Computed values

crystal	space group	theory	remark	result
GeSiW2	P2/m, monoclinic	r2SCAN meta-GGA	-	unit cell volume 59.91 Å³; number of formula units Z 1; volume per atom 14.98 Å³
Pt-Cu-Be compound PtCuBe2	Fm-3m, cubic	r2SCAN meta-GGA	-	unit cell volume 169.1 Å³; number of formula units Z 4
AlAsIn2P2	Imm2, orthorhombic	PET-OMAD-S (machine-learned potential)	-	unit cell volume 293.6 Å³; number of formula units Z 2
LaAgSe2	P-421m	r2SCAN+rVV10	-	unit cell volume (8 atoms) 220.2 Å³
lithium platinate	C2/m, monoclinic	r2SCAN meta-GGA	-	unit cell volume (Z = 4) 222.5 Å³
LiNbO3-type NiO3Ti	-	r2SCAN meta-GGA	not the ground state	unit cell volume (hexagonal axes, 30 atoms) 300.4 Å³
Sr-In-Ga compound Sr2In12Ga	P4/nbm, tetragonal	r2SCAN meta-GGA	-	unit cell volume (30 atoms) 841.2 Å³; volume per atom 28.04 Å³
lithium magnesium gold sulfide (LiMgAuS2)	Pccm, orthorhombic	r2SCAN meta-GGA	-	unit cell volume 201.0 Å³; number of atoms in the cell 10; volume per atom 20.10 Å³
InAl2N2P	Cm	r2SCAN meta-GGA	-	unit cell volume 182.9 Å³; number of atoms in the cell 12; volume per atom 15.24 Å³
sodium gallium iodide (Na4GaI5)	C2/m, monoclinic	r2SCAN meta-GGA	-	unit cell volume (20 atoms) 683.2 Å³; volume per atom 34.16 Å³
Ba2SrCaTi4O12	I4mm	SevenNet-0 (machine-learned potential)	-	unit cell volume 517.2 Å³; number of formula units Z 2
barium lanthanum tantalum selenide (Ba2LaTaSe6)	R-3, rhombohedral	MACE-MPA-0+D3(BJ) (machine-learned potential)	-	unit cell volume (hexagonal axes) 900.2 Å³; number of atoms in the cell 30
Li-In compound Li2In	Cmcm, orthorhombic	vdW-DF3-opt1	-	unit cell volume (12 atoms) 216.5 Å³
AsCa2Li2P	P-6m2, hexagonal	DFT-LDA	-	unit cell volume (6 atoms) 112.6 Å³; volume per atom 18.77 Å³
Hg2MgSe2Te	I-4m2	r2SCAN meta-GGA	-	unit cell volume (12 atoms) 363.0 Å³
tantalum mercury carbide (Ta3Hg2C2)	R-3m, rhombohedral	r2SCAN meta-GGA	-	unit cell volume (hexagonal axes, 21 atoms) 317.1 Å³
SrFeO4	Pnma	r2SCAN meta-GGA	-	unit cell volume 327.8 Å³; number of atoms in the cell 24
Au-Al compound AuAl	Pnma, orthorhombic	r2SCAN meta-GGA	-	unit cell volume (Z = 4) 138.1 Å³
CuFeS2	I-42d	r2SCANh	-	unit cell volume (16 atoms) 292.0 Å³
TaGe	F-43m	r2SCAN meta-GGA	-	unit cell volume 196.4 Å³; number of atoms in the cell 8; volume per atom 24.56 Å³
BaSrBi2O6	Cm	PET-OMat-S (machine-learned potential)	-	unit cell volume (20 atoms) 334.5 Å³
GeS4Tl2Zn	I-42m, tetragonal	SCAN+rVV10	-	unit cell volume 373.0 Å³; number of atoms in the cell 16
tantalum niobium vanadium nitride (TaNbVN3)	P3m1, trigonal	DFT-LDA	-	unit cell volume (Z = 1) 58.27 Å³; volume per atom 9.712 Å³
rhodium tin sulfide (Rh2Sn3S3)	R-3, rhombohedral	r2SCAN meta-GGA	-	unit cell volume (hexagonal axes, 96 atoms) 2003 Å³
tungsten germanide (W5Ge3)	P4mm, tetragonal	r2SCAN meta-GGA	-	unit cell volume 123.0 Å³; number of formula units Z 1
tantalum tungsten silicide (Ta3WSi2)	C2, monoclinic	PET-MAD-S 1.6 (machine-learned potential)	-	unit cell volume (Z = 4) 372.5 Å³
aluminium monoxycarbide	Ima2, orthorhombic	DFT (PBE)	-	unit cell volume 371.3 Å³; number of atoms in the cell 32
beryllium polyphosphate	C2/m, monoclinic	r2SCAN+rVV10	-	unit cell volume (72 atoms) 1102 Å³; volume per atom 15.31 Å³
Hf4S5Se3	P3m1, trigonal	optB88-vdW	-	unit cell volume 282.5 Å³; number of formula units Z 1; volume per atom 23.54 Å³
Zr-Ti-Fe compound ZrTiFe2	P4/mmm, tetragonal	PET-OMat-S (machine-learned potential)	-	unit cell volume 57.59 Å³; number of formula units Z 1
GdPdAuIn	F-43m	r2SCAN meta-GGA	-	unit cell volume 328.2 Å³; number of atoms in the cell 16; volume per atom 20.51 Å³
Cu-Mg compound Cu3Mg	Pm-3m, cubic	DFT (PBEsol)	-	unit cell volume (4 atoms) 51.57 Å³